## Hf<sub>2</sub>Zn<sub>2</sub>BaO<sub>7</sub> (I4/mmm)
DFT-r2SCAN results
effective mass of electrons: 0.46 m0